Simulation summary

Formula, Symmetry, Case, Method, Remark, Result, experimental value
monoclinic potassium gold copper selenide K2AuCuSe2, C2/m, +1.5% biaxial strain in the (010) plane, r²SCAN, -, calculated Eg 1.64 eV, -
monoclinic HgS2O7, P21/c, -, r²SCAN, -, highest phonon frequency ω_max 1319 cm⁻¹; frequency of the highest longitudinal optical (LO) mode at the Γ point 1319 cm⁻¹; phonon band centre 489 cm⁻¹; Debye temperature θD from the average phonon frequency 939 K; widest gap in the phonon density of states 207 cm⁻¹; vibrational energy at 0 K 91.0 meV atom⁻¹, -
tetragonal lanthanum tin antimonide La4SnSb2, I-42d, -, r²SCAN+rVV10, -, second-order elastic constant C11 105 GPa; second-order elastic constant C12 31.1 GPa; second-order elastic constant C13 32.9 GPa; second-order elastic constant C33 106 GPa; second-order elastic constant C44 23.7 GPa; second-order elastic constant C66 23.3 GPa, -
orthorhombic Ni2MnO2(BO3), Pbam, -, r²SCAN+U shifted to the HSE06 gap, -, "calculated onset energy in excess of the band gap Eg 0.03 eV; direct absorption edge (α = 10 μm⁻¹) 4.00 eV; absorption coefficient at 589 nm from direct transitions 0.00 per μm; ideal solar cell efficiency η (thickness L = 0.5 μm, direct absorption) 7.4 %", -
tetragonal NbVCrCo intermetallic, I4/mmm, -, PET-OMat-S (machine-learned potential), -, volume per atom 13.5 Å³/atom, -
hexagonal tin telluride SnTe, P63/mmc, -, r²SCAN+rVV10, -, 450 nm reflectance 65 %; 550 nm reflectance 65 %; 633 nm reflectance 61 %; 650 nm reflectance 61 %, -
tetragonal Mg2ZrGa intermetallic, P4/mmm, -, r²SCAN, -, 4d-projected electron count per Zr site in the occupied bands 3.6; occupied Zr 4d band centre relative to EF -1.53 eV; 4s-projected electron count per Ga site in the occupied bands 1.4; occupied Ga 4s band centre relative to EF -6.40 eV; 4p-projected electron count per Ga site in the occupied bands 3.0; occupied Ga 4p band centre relative to EF -2.33 eV, -
AgGe, Cmcm, -, HSE06, -, DOS within ~0.2 eV of EF 0.343 states/eV per atom, -
monoclinic HfFe3Zn9 intermetallic, C2/m, -, r²SCAN, -, saturation magnetization 0.16 T; DOS spin polarization at EF -18 %, -
Hf3Ti2Se8Te2, -, "Cl substituting for Se (site 1 of 8) in a sheet, 1 in 16", PBEsol, -, E_vac − EF 5.02 eV, -
(100)-oriented monoclinic SiSe2 surface, P21/c, "top layer 2 Se, then Si", r²SCAN+rVV10, -, outward relaxation of surface Se atoms relative to the slab center -0.02 Å, -
SrCa2GaN, P4/mmm, -, r²SCAN+rVV10, -, mean Bader charge on strontium atoms 1.30 e; mean Bader charge on calcium atoms 1.34 e; mean Bader charge on gallium atoms -1.93 e; mean Bader charge on nitrogen atoms -2.05 e, -
M-YTaO4, -, Ta(Y), DD-RSH-CAM, -, double donor level (+2/+1) above Ev 4.45 eV; double donor level (+2/+1) below Ec 2.53 eV, -
tetragonal neodymium manganese germanide NdMnGe, P4/nmm, -, r²SCAN, "metallic, and in good metals electrons carry most of the heat", bulk modulus divided by modulus of rigidity 1.40; speed of sound (longitudinal) 4.62 km/s; S-wave velocity VS 2.79 km/s; average speed of sound 3.09 km/s; Debye temperature TD 330 K; κ_min 0.73 W m⁻¹ K⁻¹, -
cubic Fe7Ir intermetallic, Im-3m, -, r²SCAN, -, magnetic moment per atom 2.50 μB per atom, -
cubic lithium cadmium silicide Li2CdSi, F-43m, -, HSE06, -, calculated direct band gap 1.302 eV, -
α-Bi2O3, P21/c, +1.6% biaxial strain in the (001) plane, B3LYP, -, calculated Eg 3.83 eV, "unstrained Bi2O3 (α, monoclinic, P21/c): band gap = 2.85 eV"
triclinic C17H14N4OS, P-1, -, r²SCAN+rVV10, -, energy offset between the first and second valence bands 0.10 eV, -
Cu2HfSe3, C2/m, -, r²SCAN, -, volume per atom 20.9 Å³/atom, -
(001)-oriented orthorhombic scandium palladium phosphide ScPdP surface, Pnma, -, RPBE, -, "RPBE E_ads(N2, molecular) -0.25 eV", -
cubic Si(100) with a rhombohedral RbTbS2(10-11) overlayer, -, -, r²SCAN+rVV10, -, work of interfacial separation 1.00 J m⁻²; d_min (film–substrate) 2.21 Å; interface dipole (ID) -2.34 eV, -
cubic iron palladium carbide Fe3PdC, Pm-3m, -, MACE-MPA-0 (machine-learned potential), without LO-TO splitting, highest optical phonon frequency at Γ 568 cm⁻¹, -
monoclinic Ti4AlSn intermetallic, C2/m, -, r²SCAN, -, second-order elastic constant C44 97.0 GPa; second-order elastic constant C55 75.5 GPa; second-order elastic constant C66 91.9 GPa; second-order elastic constant C15 -33.0 GPa; second-order elastic constant C25 -10.4 GPa; second-order elastic constant C35 43.3 GPa, -
orthorhombic La32O31Se8S16F, Pmm2, -, HSE06, -, calculated Eg 1.83 eV, -